First-principles data

ZrHf2B6 in P6/mmm was studied in r2SCAN, where its volume of the conventional unit cell (Z = 1) equals 90.17 Å³ and its volume per atom equals 10.02 Å³. Within r2SCAN, Ni3GeP2 in Cmc21 is found to have a volume of the unit cell (Z = 4) of 305.8 Å³ and a volume per atom of 12.74 Å³. Within PBEsol, Mg4SnSe2Te3 in R3m is found to have a cell volume (hexagonal axes) of 740.1 Å³ and a number of formula units Z of 3. Within r2SCAN, HfNbP in Pnma is found to have a volume of the unit cell (12 atoms) of 200.9 Å³ and a volume per atom of 16.74 Å³. TiTaReAg in P4/nmm was studied in r2SCAN, where its conventional cell volume equals 131.8 Å³ and its number of atoms in the cell equals 8. Ba2SeH2 in I4/mmm was studied in r2SCAN-L, where its unit-cell volume (10 atoms) equals 240.1 Å³ and its volume per atom equals 24.01 Å³. Tl2SbCl5 in C2 was studied in r2SCAN+rVV10, where its unit-cell volume (Z = 2) equals 552.2 Å³ and its volume per atom equals 34.51 Å³. Within r2SCAN, ScLaAl2O6 in P-3m1 is found to have a conventional cell volume of 118.4 Å³ and a number of atoms in the cell of 10. Within r2SCAN, KWO2N in P4mm is found to have a unit-cell volume of 73.35 Å³ and a number of atoms in the cell of 5. In4Al2N3As3 in P3m1 was studied in r2SCAN, where its cell volume V (Z = 1) equals 236.0 Å³ and its volume per atom equals 19.67 Å³. Ti2Tl3 in Fdd2 was studied in PBEsol, where its cell volume equals 831.5 Å³ and its number of formula units Z equals 8. Within HSE06, BaPbZr2O6 in R3 is found to have a unit cell volume (hexagonal axes) of 440.1 Å³ and a number of formula units Z of 3. Within SevenNet-l3i5 (machine-learned potential), TaRu3 in P63/mmc is found to have a conventional cell volume of 119.5 Å³ and a number of formula units Z of 2. Within r2SCAN, MgRh4Zn2Al in P4/mmm is found to have a volume of the unit cell (Z = 1) of 108.6 Å³. Co3PtAl2 in Cm was studied in PET-OMat-S (machine-learned potential), where its unit cell volume (Z = 2) equals 150.6 Å³. Within r2SCAN, LuAP in R3c is found to have a volume of the unit cell (hexagonal axes) of 300.0 Å³ and a number of formula units Z of 6. GaSeO in P1 was studied in PBEsol, where its unit-cell volume (Z = 2) equals 99.77 Å³. Within r2SCAN, SrIn6Sn5 in Immm is found to have a cell volume of 665.5 Å³ and a number of formula units Z of 2. Ti4C3N in R-3m was studied in GFN1-xTB (tight binding), where its unit-cell volume (hexagonal axes, 24 atoms) equals 232.0 Å³. Within PET-OMat-S (machine-learned potential), GaAl4AsSb4 in Imm2 is found to have a unit cell volume of 576.9 Å³ and a number of atoms in the cell of 20. Within r2SCAN, ZrTi7N8 in Fm-3m is found to have a volume of the conventional unit cell of 629.1 Å³ and a number of formula units Z of 4. Within r2SCAN, Mn4Co8Pb3Si in R-3m is found to have a volume of the unit cell (hexagonal axes) of 633.8 Å³, a number of formula units Z of 3 and a volume per atom of 13.21 Å³. Within rev-vdW-DF2, AgCO3 in C2/c is found to have a volume of the unit cell of 233.4 Å³ and a number of formula units Z of 4. Within r2SCAN+rVV10, C28H34N4O2 in P-1 is found to have a conventional cell volume of 558.3 Å³, a number of atoms in the cell of 68 and a volume per atom of 8.210 Å³.